Computed values

r²SCAN+rVV10 run on CaI2/CdPSe3 van der Waals heterostructure finished: binding energy per unit area = 9.47 meV/Å², interlayer separation = 3.71 angstrom, interface dipole (ID) = -0.0335 eV
r²SCAN+rVV10 run on K3AcPu2S6 (space group C2/m) finished: net spin moment = 0.83 μ_B/atom
r²SCAN+D3(BJ) run on BNH5Br (space group Cmc21) finished: calculated minimum direct band gap = 5.873 eV
r²SCAN with HSE06 band edges run on Sr contact on β-Ga2O3(001) (remark: this method failed its lab check) finished: E_c − E_F at the interface = 0.50 eV, E_F − E_v at the interface = 3.69 eV
r²SCAN+rVV10 run on ScIBr2 (space group C2/m) finished: calculated smallest valence-to-conduction band separation at the same k-point = 2.92 eV, calculated band gap with SOC = 2.48 eV
r²SCAN+U run on Cd2Fe(PO4)2 (space group P-1) finished: electron effective mass along an axis tilted 12 degrees from [101] = 0.44 m₀, effective electron mass along a direction 16° from [010] = 0.47 m₀, electron effective mass along an axis tilted 26 degrees from [10−1] = 0.50 m₀
r²SCAN+rVV10 run on SrAuScTe3 (space group P21/m) finished: heat of formation = -1.27 eV atom⁻¹
HSE06 run on Ir3Co4Pt (110) (space group P4mm), slab thickness = 3.7 Å finished: net spin moment = 1.61 μ_B/atom